{"compound": "Ba2LuO4", "space_group": "I4/mmm", "method": "r2SCAN", "electrons per atom (filled shells, Ba 5p)": 5.9, "band centre from the Fermi level (filled shells, Ba 5p) [eV]": -10.90, "electrons per atom (filled shells, Lu 5d)": 1.5, "band centre from the Fermi level (filled shells, Lu 5d) [eV]": -2.32, "electrons per atom (filled shells, Lu 4f)": 13.9, "band centre from the Fermi level (filled shells, Lu 4f) [eV]": -2.14}
{"compound": "MoPdNi₄", "space_group": "F4̄3m", "method": "PET-OMat-S (machine-learned potential)", "longitudinal speed of sound in a polycrystal [km/s]": 5.966, "transverse speed of sound in a polycrystal [km/s]": 3.239, "elastic Debye temperature [K]": 468.7}
{"compound": "Sr₈Cr₃N₈", "space_group": "C2/m", "method": "r2SCAN", "bulk modulus [GPa]": 63}
{"compound": "TaV₂Mo₈", "space_group": "C2/m", "method": "r2SCAN", "absorption of a small sphere in water (400 to 700 nm) [μm²/μm³]": 9.9, "absorption of a small sphere in water (700 to 1350 nm) [μm²/μm³]": 3.7}
{"compound": "HfPtCu", "space_group": "Cmcm", "method": "r2SCAN", "field gradient Vzz (Cu) [×10²¹ V/m²]": 6.41, "field gradient's asymmetry (Cu)": 0.14}
{"compound": "K₃TlI₄", "space_group": "I4/mmm", "method": "r2SCAN+rVV10 shifted to the HSE06 gap", "onset of direct absorption at 1 per μm [eV]": 3.62, "computed onset above band gap [eV]": 0.01, "onset of direct absorption at 10 per μm [eV]": 3.89, "direct absorption at 589 nm [per μm]": 0.00, "efficiency of an ideal solar cell 0.5 μm thick by direct absorption [%]": 0.8}
{"compound": "BaCu₂Si", "space_group": "Cmcm", "method": "r2SCAN", "plasma frequency [eV]": 4.04, "rms Fermi velocity [×10⁵ m/s]": 5.41, "resistivity times mean free path [×10⁻¹⁶ Ω m²]": 17.2, "lowest plasma frequency [eV]": 2.26, "highest plasma frequency [eV]": 4.69, "resistivity times mean free path along best axis [×10⁻¹⁶ Ω m²]": 12.6}
{"compound": "Sr₂Mg₃Si₄", "space_group": "C2/m", "method": "r2SCAN", "reflectance (450 nm) [%]": 46, "reflectance (550 nm) [%]": 44, "reflectance (633 nm) [%]": 43, "reflectance (650 nm) [%]": 42}
{"compound": "amorphous Hf₂₇Al₁₁.₆O₄₁.₈N₁₉.₇", "method": "r2SCAN+rVV10", "remark": "a learned potential made the glass; this method failed its lab check; its conductivities tend to be low", "Allen-Feldman thermal conductivity (600 K) [W/(m K)]": 0.980}
{"compound": "MnVFeSi", "space_group": "F4̄3m", "system": "1 + 1 superlattice", "method": "PBEsol+SOC", "remark": "not the ground state", "density of states within about 0.4 eV of the Fermi level [states/eV per atom]": 0.990, "largest spin moment on one atom [μB]": 1.931, "largest orbital moment on one atom, in size [μB]": 0.037}
{"compound": "Mg₆Ir₂Au", "space_group": "P3̄m1", "method": "HSE06", "formation energy [eV per atom]": -0.36}
{"compound": "Mg₂Y₃Ag", "space_group": "P4/mmm", "method": "HSE06", "density of states within about 0.2 eV of the Fermi level [states/eV per atom]": 0.767}
{"compound": "C₂₀H₁₆MnN₆O₁₀", "space_group": "P1̄", "method": "r2SCAN+rVV10", "elastic constant (C24) [GPa]": 12.3, "elastic constant (C25) [GPa]": -0.9, "elastic constant (C26) [GPa]": -11.0, "elastic constant (C34) [GPa]": 4.1, "elastic constant (C35) [GPa]": -8.2, "elastic constant (C36) [GPa]": -0.8}
{"compound": "LiRh₂Sn", "space_group": "Fm3̄m", "method": "HSE06", "lowest optical phonon at the zone centre (negative if imaginary) [cm⁻¹]": 193.4}
{"compound": "Ca₂Au₆Ga", "space_group": "P3̄m1", "method": "r2SCAN", "unscreened plasma energy of free electrons [eV]": 5.41, "least unscreened plasma energy over polarisations [eV]": 4.55, "lowest plasmon [eV]": 10.84, "plasmonic quality −ε1/ε2 at 633 nm": 1.2, "sunlight absorbed by an opaque piece [%]": 27, "daylight through a 10 nm film [%]": 31}
{"compound": "K₅Y₂Si₄O₁₃F", "space_group": "P2₁/m", "system": "F vacancy (V_F)", "method": "r2SCAN with HSE06 band edges", "remark": "further charges may be stable", "zero phonon line (hole capture at charge 0) [eV]": 4.15, "mean phonon energy (hole capture at charge 0) [meV]": 56, "emission peak if radiative (hole capture at charge 0) [eV]": 3.12}